Y2Te5O13 (P-1) | r2SCAN+rVV10 | elastic stiffness constant C$_{11}$ 144 GPa | elastic stiffness constant C$_{12}$ 23.5 GPa | elastic stiffness constant C$_{13}$ 16.2 GPa | elastic stiffness constant C$_{22}$ 96.6 GPa | elastic stiffness constant C$_{23}$ 17.5 GPa | elastic stiffness constant C$_{33}$ 80.3 GPa
IrBa$_{3}$N$_{3}$ (P6$_{3}$/m) | DFT-r2SCAN | net spin moment 0.00 μB/atom
Bi$_{2}$NbTi$_{5}$ (P$\bar{4}$m2) | DFT-r2SCAN | J$_{s}$ 0.35 T | spin polarization at E$_{F}$ -16 %
WC-type NbN (P$\bar{6}$m2), +2.25% shear, axes [1$\bar{1}$00] and [0001] | HSE12 | average DOS within approximately ±0.2 eV of the Fermi level 0.021 states/eV per atom
FeAsS (Pmn2$_{1}$) | DFT-r2SCAN | Fe 3d PDOS at E$_{F}$ (states/eV/Fe atom) 0.13 | As 4s PDOS at E$_{F}$ (states/eV/As atom) 0.00 | As 4p PDOS at E$_{F}$ (states/eV/As atom) 0.044 | S 3p PDOS at E$_{F}$ (states/eV/S atom) 0.080
SnLa$_{8}$Sb$_{3}$Te$_{4}$ (R$\bar{3}$m) | r2SCAN+rVV10 | ΔE$_{f}$ -1.66 eV atom⁻¹
ScNb3Mn8 (Cm) | DFT-r2SCAN | elastic stiffness constant C$_{46}$ -0.2 GPa
Pb$_{4}$O$_{2}$SCl$_{2}$ (C2/m) | r2SCAN+rVV10 | m$_{dh}$* 1.2 m_0 | 300 K effective density of valence-band states N$_{V}$ 3.4e+19 per cm³ | E(VB) − E(VB−1) 0.79 eV
O3-RhNaO$_{2}$ | r2SCAN+SOC (remark: The undoped crystal's own electrons and holes change the coefficient by 10 μV/K or more up to 10¹⁸ per cm³ at 900 K, and the second set's often at heavier doping and lower temperature too. Those values hang on the gap, and on giving electrons and holes the same relaxation time. r2SCAN usually makes a gap too narrow. HSE06 gives these bands a gap of 3.22 eV; The holes are so heavy that they may hop rather than move in bands, which the calculation assumes) | undoped conductivity σ divided by scattering time τ at 900 K 0.00093 ×10¹⁸ per Ω m s
LaAuPb (P63mc), +0.75% shear strain between [1-100] and [0001] | MACE-MPA-0 (machine-learned potential) (remark: without LO-TO splitting) | top zone-centre optical mode 121 cm-1
TcTlRb$_{2}$I$_{8}$ (P2/m) | r2SCAN+rVV10 | closest Tc–I contact distance 2.73 Å | closest Tl–I contact distance 3.14 Å | closest Rb–I contact distance 3.58 Å
AlNb$_{4}$B (P4/mcc) | DFT-r2SCAN | density of states at the Fermi energy 0.55 per eV per atom